Computed values

* monoclinic ZnCd2MgS3O [Pm, no. 6]: HSE06 volume of the conventional unit cell 164.9 Å³, number of formula units Z 1, volume per atom 20.61 Å³
* cubic Al4YGd [F-43m, no. 216]: PBE unit cell volume (24 atoms) 491.4 Å³, volume per atom 20.48 Å³
* tetragonal ZnMg2N2 [P-4m2, no. 115]: r²SCAN conventional cell volume (Z = 1) 63.15 Å³, volume per atom 12.63 Å³
* rhombohedral CoIrGe2Si2 [R-3m, no. 166]: MACE-MPA-0 (machine-learned potential) volume of the unit cell (hexagonal axes) 274.6 Å³, number of atoms in the cell 18
* Ba2SrY3Ag3Sn3 [Imm2]: SevenNet-l3i5 (machine-learned potential) unit cell volume (Z = 2) 716.0 Å³, volume per atom 29.83 Å³
* CoBe4Si [F-43m]: r²SCAN volume of the unit cell 200.4 Å³, number of atoms in the cell 24
* NbPt2S3Te3 [Cm]: rev-vdW-DF2 unit cell volume (Z = 2) 423.5 Å³
* monoclinic Na3K2CsBr6 [C2/m, no. 12]: r²SCAN+rVV10 unit cell volume (24 atoms) 767.0 Å³
* Ti4IrAu [P4/mmm]: PET-OMat-S (machine-learned potential) conventional cell volume 98.45 Å³, number of formula units Z 1, volume per atom 16.41 Å³
* tetragonal Re2ThLa2N6 [I4/mmm, no. 139]: r²SCAN unit cell volume 307.8 Å³, number of formula units Z 2
* orthorhombic AlGaP2S8 [P222, no. 16]: r²SCAN+rVV10 unit cell volume (12 atoms) 302.3 Å³
* rhombohedral VScN2 [R-3m, no. 166]: r²SCAN cell volume (hexagonal axes) 120.0 Å³, number of formula units Z 3, volume per atom 10.00 Å³
* Ta2MnFe [P4/mmm]: MACE-MPA-0 (machine-learned potential) cell volume V (Z = 1) 57.07 Å³
* K2NiF4-type CdCs2Cl4: BEEF-vdW cell volume V 507.9 Å³, number of atoms in the cell 14
* tetragonal HgZr2ScN [P4/mmm, no. 123]: PET-OMat-S (machine-learned potential) unit cell volume (Z = 1) 89.83 Å³
* tetragonal Ag3Pt2 [P4_2/m, no. 84]: SevenNet-0 (machine-learned potential) volume of the unit cell (Z = 2) 170.2 Å³
* trigonal Sn4Tl [P-3m1, no. 164]: r²SCAN unit cell volume (Z = 1) 171.9 Å³
* tetragonal IrCaBN [P4/nmm, no. 129]: r²SCAN unit cell volume (Z = 2) 105.4 Å³
* monoclinic Cd3MgSe2Te2 [Cm, no. 8]: r²SCAN cell volume 500.2 Å³, number of atoms in the cell 16
* trigonal Gd2TeS2 [P-3m1, no. 164]: r²SCAN+rVV10 cell volume 134.4 Å³, number of atoms in the cell 5
* Ba2LaIn2Bi4 [C2/m]: r²SCAN+rVV10 cell volume (18 atoms) 656.5 Å³
* cubic Lu3CeN4 [Pm-3m, no. 221]: PBE cell volume V (8 atoms) 113.2 Å³
* Mo: PET-OMAD-S (machine-learned potential) unit cell volume 30.66 Å³, number of atoms in the cell 2
* monoclinic Al4GaBAs6 [Cm, no. 8]: PET-OMat-S (machine-learned potential) unit cell volume (24 atoms) 525.2 Å³, volume per atom 21.88 Å³
* orthorhombic Hg4SSe2Te [Pmm2, no. 25]: LDA volume of the unit cell 228.5 Å³, number of atoms in the cell 8
* rhombohedral Sn4NiPd [R-3m, no. 166]: HSE06 volume of the conventional unit cell (hexagonal axes, 18 atoms) 383.1 Å³
* monoclinic VTaTiSi6 [P2, no. 3]: PET-MAD-S 1.6 (machine-learned potential) unit-cell volume (9 atoms) 121.6 Å³
* monoclinic Sr4Br3Cl5 [Pm, no. 6]: r²SCAN unit cell volume (12 atoms) 386.6 Å³
* SrAu3Ge [P4/nmm]: r²SCAN unit cell volume (Z = 2) 221.4 Å³
* monoclinic La8As2O8Se [C2/m, no. 12]: r²SCAN+rVV10 cell volume 831.8 Å³, number of formula units Z 2
* orthorhombic GaNaBr4 [Cmcm, no. 63]: PET-OMAD-S+D3(BJ) (machine-learned potential) conventional cell volume 724.0 Å³, number of atoms in the cell 24
* orthorhombic Ga2SrSe4 [Cccm, no. 66]: CHGNet 0.3.0 (machine-learned potential) unit cell volume (Z = 4) 794.4 Å³